First-principles data

LiHF2 (R-3m), (10-14) facet, F-terminated, with LiH beneath, from the bulk band edges
functional: HSE06
surface IP: 11.1 eV

InAlP2 (indium aluminum phosphide) (I-42d), (001) facet, terminated by a half layer of InAl, with 2 P beneath, from the bulk band edges
functional: r2SCAN
surface IP: 5.2 eV

MgCrO4 (Cmcm), (011) surface, ending in 4 O over Cr, from the bulk band edges
functional: HSE06
surface IP: 9.2 eV

La2Zr2O7 (C2/m), (110) surface, ending in O over O and La, from the bulk band edges
functional: HSE06
surface IP: 7.4 eV

Pb3Sn2SSe4 (I4/mmm), (100) facet, 4.2 Å thick
functional: HSE06
surface IP: 5.1 eV

RbZn2(HPO4)(PO4) (P-1), (010) facet, O-terminated, with ZnO beneath, from the bulk band edges
functional: r2SCAN
surface IP: 6.8 eV

β-V2O5 (P2_1/m), (102) facet, O-terminated, with V, O, O, O, 2 O, 2 V, 2 O, V and O beneath, from the bulk band edges
functional: r2SCAN+rVV10
surface IP: 8.8 eV

LiNdTi2O6 (lithium neodymium titanium oxide) (Pmc2_1), (010) facet, terminated by 2 O, with O and Li beneath, from the bulk band edges
functional: r2SCAN
remark: 4f levels left out
surface IP: 7.1 eV

BaSrTeSe (R3m), (10-14) facet, BaSe-terminated, with SrTe beneath, from the bulk band edges
functional: HSE06
surface IP: 4.7 eV

Na2HgSe2 (I4/mmm), (110) surface, 9.0 Å film
functional: HSE06
surface IP: 5.6 eV